Simulation summary

We ran r2SCAN+rVV10 shifted to the HSE06 gap on NdH₂Br (R-3m) and found that its refractive index at 589 nm (across c) is 2.49 and its refractive index at 589 nm (along c) is 2.23.

When coronene (C₂₄H₁₂) is calculated with r2SCAN+rVV10 shifted to the HSE06 gap, the refractive index at 589 nm (along b) is 2.24, the refractive index at 589 nm (along c) is 2.28 and the refractive index at 589 nm (perpendicular to the bc plane) is 2.75.

We ran r2SCAN shifted to the HSE06 gap on Ge2P2S6 (P21/c) and found that its refractive index at 589 nm (along b) is 2.73, its refractive index at 589 nm (nearly perpendicular to the ab plane) is 2.77 and its refractive index at 589 nm (at 8° from a) is 2.91.

We ran r2SCAN+rVV10 shifted to the HSE06 gap on CaThBr₆ (Pmma) and found that its refractive index at 589 nm (along a) is 2.16, its refractive index at 589 nm (along b) is 2.18 and its refractive index at 589 nm (along c) is 2.09.

When 2H-WTe₂ is calculated with r2SCAN shifted to the HSE06 gap with spin–orbit coupling, the refractive index at 589 nm (across c) is 4.44 and the refractive index at 589 nm (along c) is 3.80.

When AgPdO₂ (Pmna) is calculated with r2SCAN shifted to the HSE06 gap, the refractive index at 589 nm (along a) is 2.34, the refractive index at 589 nm (along b) is 1.00 and the refractive index at 589 nm (along c) is 0.80.

We ran r2SCAN+U+rVV10 shifted to the HSE06 gap on HgFe₂Br₈ (C2/m) and found that its refractive index at 589 nm (along b) is 2.16, its refractive index at 589 nm (at 15° from c) is 2.36 and its refractive index at 589 nm (at 18° from a) is 2.41.

When Y2MoO5 (Pnma) is calculated with r2SCAN+U shifted to the HSE06 gap, the refractive index at 589 nm (along a) is 2.28, the refractive index at 589 nm (along b) is 2.34 and the refractive index at 589 nm (along c) is 2.31.

We ran r2SCAN shifted to the HSE06 gap on SrHfS₃ (C2/m) and found that its refractive index at 589 nm (at 36° from a) is 2.48, its refractive index at 589 nm (at 40° from c) is 2.73 and its refractive index at 589 nm (along b) is 2.83.

We ran r2SCAN+rVV10 shifted to the HSE06 gap on CsSm₂CuSe₄ (Cmcm) and found that its refractive index at 589 nm (along a) is 2.76, its refractive index at 589 nm (along b) is 2.63 and its refractive index at 589 nm (along c) is 2.84.

When Ca₃Sc₂(SeO₃)₆ (R-3c) is calculated with r2SCAN shifted to the HSE06 gap, the refractive index at 589 nm (across c) is 1.90 and the refractive index at 589 nm (along c) is 1.78.

When Mn₂Sb₃O₅I₃ (P-1) is calculated with r2SCAN+U+rVV10 shifted to the HSE06 gap, the refractive index at 589 nm (at 42° from c) is 2.26, the refractive index at 589 nm (at 48° from b) is 2.40 and the refractive index at 589 nm (nearly perpendicular to the bc plane) is 2.52.

We ran r2SCAN+rVV10 shifted to the HSE06 gap on C₁₀H₉N₃O₄ (P-1) and found that its refractive index at 589 nm (at 33° from b) is 1.57, its refractive index at 589 nm (at 23° from c) is 2.08 and its refractive index at 589 nm (at 58° from a) is 2.35.

We ran r2SCAN shifted to the HSE06 gap with spin–orbit coupling on K4YAc3O8 (R-3m) and found that its refractive index at 589 nm (across c) is 1.89 and its refractive index at 589 nm (along c) is 1.80.

We ran r2SCAN shifted to the HSE06 gap on Cu2MgTiS4 (I-42m) and found that its refractive index at 589 nm (across c) is 3.15 and its refractive index at 589 nm (along c) is 3.67.

When K₃SbBr₆ (P2₁/c) is calculated with r2SCAN+rVV10 shifted to the HSE06 gap, the refractive index at 589 nm (at 7° from a) is 2.02, the refractive index at 589 nm (nearly perpendicular to the ab plane) is 2.02 and the refractive index at 589 nm (along b) is 2.03.

When C7H6FNS (P-1) is calculated with r2SCAN+rVV10 shifted to the HSE06 gap, the refractive index at 589 nm (at 18° from a) is 1.66, the refractive index at 589 nm (at 41° from b) is 2.04 and the refractive index at 589 nm (at 47° from c) is 2.19.

We ran r2SCAN shifted to the HSE06 gap on Ag2Cr2AsS6 (C2/m) and found that its refractive index at 589 nm (along c) is 3.27, its refractive index at 589 nm (along b) is 4.02 and its refractive index at 589 nm (perpendicular to the bc plane) is 4.30.

We ran r2SCAN+rVV10 shifted to the HSE06 gap on CsYI4 (C2/c) and found that its refractive index at 589 nm (at 47° from c) is 1.84, its refractive index at 589 nm (along b) is 1.86 and its refractive index at 589 nm (at 25° from a) is 1.86.

When Cs₃Rb₃Te₂Se₄ (P-62m) is calculated with r2SCAN+rVV10 shifted to the HSE06 gap, the refractive index at 589 nm (across c) is 1.90 and the refractive index at 589 nm (along c) is 2.41.

We ran r2SCAN+rVV10 shifted to the HSE06 gap on CuN₄O₁₀ (P2₁/m) and found that its refractive index at 589 nm (at 47° from a) is 1.82, its refractive index at 589 nm (at 37° from c) is 1.92 and its refractive index at 589 nm (along b) is 2.06.

When LiAc₂TaS₆ (R-3) is calculated with r2SCAN shifted to the HSE06 gap, the refractive index at 589 nm (across c) is 3.45 and the refractive index at 589 nm (along c) is 3.99.

When Sr3V2H2O5 (Immm) is calculated with r2SCAN shifted to the HSE06 gap, the refractive index at 589 nm (along a) is 2.12, the refractive index at 589 nm (along b) is 2.21 and the refractive index at 589 nm (along c) is 2.16.

We ran r2SCAN shifted to the HSE06 gap on Li6Pt2O7 (P-1) and found that its refractive index at 589 nm (at 14° from c) is 2.16, its refractive index at 589 nm (at 40° from b) is 2.26 and its refractive index at 589 nm (at 47° from a) is 2.40.

We ran r2SCAN shifted to the HSE06 gap on orthorhombic CsClO₄ and found that its refractive index at 589 nm (along a) is 1.56, its refractive index at 589 nm (along b) is 1.55 and its refractive index at 589 nm (along c) is 1.55. Experiment gives it a refractive index of 1.48 (at 589 nm) and a refractive index of 1.479 (at 589 nm).

We ran r2SCAN shifted to the HSE06 gap on Sr4MgFe2O6S2 (P-4m2) and found that its refractive index at 589 nm (across c) is 2.15 and its refractive index at 589 nm (along c) is 2.03.

We ran r2SCAN+rVV10 shifted to the HSE06 gap on AgAlSiSe₄ (I-4) and found that its refractive index at 589 nm (across c) is 2.61 and its refractive index at 589 nm (along c) is 2.56.

When Ag₂ZrF₆ (P4₂/mnm) is calculated with r2SCAN shifted to the HSE06 gap, the refractive index at 589 nm (across c) is 1.56 and the refractive index at 589 nm (along c) is 1.57.

When Cs₂TcOBr₅ (I4mm) is calculated with r2SCAN+rVV10 shifted to the HSE06 gap, the refractive index at 589 nm (across c) is 2.07 and the refractive index at 589 nm (along c) is 2.06.

When BaMnBr₅ (C2/c) is calculated with r2SCAN+U+rVV10 shifted to the HSE06 gap, the refractive index at 589 nm (at 15° from c) is 2.00, the refractive index at 589 nm (along b) is 2.68 and the refractive index at 589 nm (at 42° from a) is 2.93.

When C₆H₁₆ClN (P31c) is calculated with r2SCAN+rVV10 shifted to the HSE06 gap, the refractive index at 589 nm (across c) is 1.59 and the refractive index at 589 nm (along c) is 1.60.

We ran r2SCAN shifted to the HSE06 gap with spin–orbit coupling on α-HgI₂ (P4₂/nmc) and found that its refractive index at 589 nm (across c) is 2.65 and its refractive index at 589 nm (along c) is 2.73. Measurements on it find a refractive index of 2.748 (single crystal, at 589 nm, in the basal plane, 298 K) and a refractive index of 2.455 (red tetragonal, along c).